Formula  Space group  Functional  Result
monoclinic C₁₀H₁₁F₃O₂S  P2₁, #4  r2SCAN+rVV10  volume of the conventional unit cell (Z = 2) 518.4 Å³
BaPdCdGa  R3m  hybrid DFT (HSE06)  unit cell volume (hexagonal axes) 323.0 Å³; number of atoms in the cell 12
monoclinic Ni₃Pt₂Si₂  C2/m, #12  DFT (r2SCAN)  volume of the conventional unit cell (Z = 2) 172.7 Å³; volume per atom 12.33 Å³
cubic WV₄Ti  F4̄3m, #216  DFT-PBEsol  cell volume 335.8 Å³; number of atoms in the cell 24
rhombohedral WBa₂PN₅  R3m, #160  DFT (r2SCAN)  unit-cell volume (hexagonal axes, Z = 3) 471.1 Å³
NbMn4Mg  F-43m  DFT (r2SCAN)  cell volume 404.1 Å³; number of formula units Z 4
monoclinic SnV₃Sb₂  P2₁/m, #11  DFT (r2SCAN)  unit cell volume (Z = 2) 253.3 Å³
trigonal Ca₆As₃Br₂Cl  P31m, #157  DFT-PBEsol  conventional cell volume (12 atoms) 363.6 Å³; volume per atom 30.30 Å³
trigonal ZnCaOS  P3m1, #156  DFT (r2SCAN)  unit-cell volume (Z = 1) 68.98 Å³
orthorhombic Ga₃P₂As  Imm2, #44  r2SCAN+D3(BJ)  unit cell volume (12 atoms) 252.3 Å³
orthorhombic PdNb₆Ta₅  Immm, #71  MACE-MPA-0 (machine-learned potential)  conventional cell volume 432.0 Å³; number of formula units Z 2; volume per atom 18.00 Å³
HfNb3CN2  Imm2  DFT (r2SCAN)  conventional cell volume 175.0 Å³; number of formula units Z 2
Sr2ZrIrO6  C2/m  DFT-PBEsol  cell volume (Z = 2) 257.1 Å³
monoclinic Bi₅Ti₂S₁₂  C2/m, #12  DFT (r2SCAN)  conventional cell volume (38 atoms) 918.6 Å³; volume per atom 24.17 Å³
orthorhombic WTiSi₄  F222, #22  PET-OMat-S (machine-learned potential)  unit cell volume (24 atoms) 332.9 Å³; volume per atom 13.87 Å³
orthorhombic CuRh  Pmmn, #59  DFT (r2SCAN)  volume of the conventional unit cell (Z = 2) 51.32 Å³
tetragonal BeP₂S₆  I4̄2d, #122  DFT (r2SCAN)  unit cell volume 756.7 Å³; number of formula units Z 4
Lu4Sb3Se  Cmmm  DFT (r2SCAN)  unit-cell volume 425.6 Å³; number of formula units Z 2
rhombohedral Ga₂In₂TeS₃  R3m, #160  MACE-MPA-0+D3(BJ) (machine-learned potential)  volume of the conventional unit cell (hexagonal axes) 613.6 Å³; number of formula units Z 3
orthorhombic CoTaGe  Pnma, #62  DFT (r2SCAN)  cell volume (12 atoms) 165.2 Å³
tetragonal NiCu₃Mo₂Ti₆  I4mm, #107  EAM (force field)  unit cell volume 367.8 Å³; number of formula units Z 2
Mg5Au2Zn5  Pm  PET-OMAD-S (machine-learned potential)  volume of the conventional unit cell 212.4 Å³; number of formula units Z 1
Ag  Fm-3m  LAK  unit-cell volume (4 atoms) 77.45 Å³; volume per atom 19.36 Å³
orthorhombic Pt₅Co  Amm2, #38  PET-OMat-S (machine-learned potential)  conventional cell volume (12 atoms) 180.9 Å³
cubic AlAu₂Hf  Fm3̄m, #225  DFT (LDA)  unit-cell volume (16 atoms) 274.2 Å³
monoclinic PaCI₃  C2/m, #12  r2SCAN+rVV10  cell volume 656.2 Å³; number of atoms in the cell 20
TaVCo3Cu  R3m  PET-OMat-S (machine-learned potential)  cell volume (hexagonal axes, Z = 3) 222.5 Å³
Cu2O  Pn-3m  DFT-PBEsol  unit cell volume (6 atoms) 76.70 Å³
rhombohedral CrCo₅O₈  R3̄m, #166  PBE+U  cell volume (hexagonal axes, 42 atoms) 416.6 Å³
tetragonal Ru₈Si  I4/mmm, #139  hybrid DFT (HSE06)  unit cell volume 238.4 Å³; number of formula units Z 2
orthorhombic SnGe  Pmma, #51  DFT (r2SCAN)  cell volume 115.5 Å³; number of formula units Z 2
monoclinic Ni₂Co₅  C2/m, #12  DFT (r2SCAN)  unit cell volume 149.3 Å³; number of atoms in the cell 14